Calculated properties

Q: What does PET-OMat-S (machine-learned potential) give for TaWN$_2$ (P$\bar{3}$m1, #164)?
A: The unit cell volume is 168.9 Å³, the number of formula units Z is 4 and the volume per atom is 10.55 Å³.

Task: estimate the r2SCAN meta-GGA result for Mn2Pt (Immm).
Answer: unit cell volume 88.08 Å³ and number of atoms in the cell 6

Task: estimate the r2SCAN+rVV10 result for chair graphane (CH).
Answer: unit cell volume (4 atoms) 25.40 Å³

Task: estimate the optB88-vdW result for K$_2$PtF$_4$Cl$_2$ (I4/mmm, #139).
Answer: unit cell volume (Z = 2) 340.0 Å³

Q: What does r2SCAN+rVV10 give for SbMnSe$_5$ (P2$_1$/m, #11)?
A: The unit cell volume (Z = 2) is 346.6 Å³.

Q: What does optB86b-vdW give for Ca$_2$Dy$_{15}$I$_{16}$Cl$_{31}$ (P1, #1)?
A: The unit cell volume is 2164 Å³ and the number of atoms in the cell is 64.

Task: estimate the r2SCAN meta-GGA result for ordered Ba$_{0.5}$Sr$_{0.5}$ZrO$_3$ (Pmm2, #25).
Answer: unit cell volume (10 atoms) 145.9 Å³

Task: estimate the r2SCAN+rVV10 result for Cs$_2$Ag$_2$ZrTe$_4$ (C222, #21).
Answer: unit cell volume (Z = 2) 651.6 Å³

Q: What does GFN1-xTB (tight binding) give for Ge$_9$Sn$_2$Si (Cm, #8)?
A: The unit cell volume (24 atoms) is 605.8 Å³ and the volume per atom is 25.24 Å³.

Task: estimate the MACE-MPA-0 (machine-learned potential) result for ordered KTa$_{0.5}$Nb$_{0.5}$O$_3$ (Pmm2, #25).
Answer: unit cell volume 133.8 Å³ and number of atoms in the cell 10

Task: estimate the r2SCAN+rVV10 result for Tl$_2$Pd$_3$AuSe$_6$ (P$\bar{3}$m1, #164).
Answer: unit cell volume 271.7 Å³ and number of formula units Z 1

Q: What does DFT (PBE) give for Ag$_2$Cu$_3$AuSn$_2$ (Pm, #6)?
A: The unit cell volume is 136.2 Å³, the number of atoms in the cell is 8 and the volume per atom is 17.03 Å³.

Task: estimate the r2SCAN meta-GGA result for Pd4Sb (R-3m).
Answer: unit cell volume (hexagonal axes) 957.0 Å³ and number of formula units Z 12

Task: estimate the r2SCAN+rVV10 result for Ag3TeS (P21/c).
Answer: unit cell volume (Z = 4) 444.4 Å³ and volume per atom 22.22 Å³

Task: estimate the B3LYP result for Cu$_3$Cl$_4$ (I$\bar{4}$2m, #121).
Answer: unit cell volume 329.4 Å³ and number of atoms in the cell 14

Q: What does rVV10 give for BiHAt$_2$ (P6$_3$/mmc, #194)?
A: The unit cell volume (Z = 2) is 245.3 Å³.

Task: estimate the GFN1-xTB (tight binding) result for 4H-Ge (P63/mmc).
Answer: unit cell volume 195.0 Å³, number of atoms in the cell 8 and volume per atom 24.38 Å³

Q: What does PET-OMat-S (machine-learned potential) give for hcp Cu?
A: The unit cell volume is 23.61 Å³ and the number of atoms in the cell is 2.

Q: What does r2SCAN meta-GGA give for Mg$_4$NiBi (C2/c, #15)?
A: The unit cell volume (Z = 4) is 535.7 Å³.

Q: What does r2SCAN+rVV10 give for KSnF$_3$ (Pnma, #62)?
A: The unit cell volume (20 atoms) is 357.6 Å³ and the volume per atom is 17.88 Å³.

Task: estimate the r2SCAN meta-GGA result for Be$_3$Ga$_7$AlI$_{16}$ (P1, #1).
Answer: unit cell volume (27 atoms) 1027 Å³

Q: What does HSE06 hybrid DFT give for Ti3Sn (Pm-3m)?
A: The unit cell volume is 71.26 Å³, the number of atoms in the cell is 4 and the volume per atom is 17.81 Å³.

Q: What does DFT (PBEsol) give for hcp Ru?
A: The unit cell volume is 26.63 Å³ and the number of atoms in the cell is 2.

Task: estimate the r2SCAN meta-GGA result for Sr$_3$GaO (Pm$\bar{3}$m, #221).
Answer: unit cell volume 134.1 Å³ and number of atoms in the cell 5

Task: estimate the HSE06 hybrid DFT result for Bi$_{12}$AuTa$_3$O$_{28}$ (P1, #1).
Answer: unit cell volume (44 atoms) 659.6 Å³

Q: What does SevenNet-l3i5 (machine-learned potential) give for Cr$_3$W (C2/m, #12)?
A: The unit cell volume (Z = 2) is 101.6 Å³ and the volume per atom is 12.70 Å³.

Q: What does optB88-vdW give for WNbS$_2$Se$_2$ (P$\bar{6}$m2, #187)?
A: The unit cell volume (6 atoms) is 124.4 Å³ and the volume per atom is 20.73 Å³.

Q: What does r2SCAN+rVV10 give for LiTl$_2$SrI$_5$ (Cmc2$_1$, #36)?
A: The unit cell volume (Z = 4) is 1379 Å³.

Task: estimate the DFT (PBEsol) result for ordered Sn$_{0.5}$Ge$_{0.5}$ (P2, #3).
Answer: unit cell volume (12 atoms) 270.9 Å³ and volume per atom 22.57 Å³

Task: estimate the r2SCAN+rVV10 result for KAcS$_2$ (Fd$\bar{3}$m, #227).
Answer: unit cell volume 1955 Å³ and number of atoms in the cell 64

Q: What does PET-OMat-S (machine-learned potential) give for Ta$_3$V$_2$CN$_4$ (P3m1, #156)?
A: The unit cell volume is 101.9 Å³ and the number of formula units Z is 1.

Task: estimate the RPBE result for Zn4SeS3 (P-43m).
Answer: unit cell volume 173.9 Å³, number of formula units Z 1 and volume per atom 21.74 Å³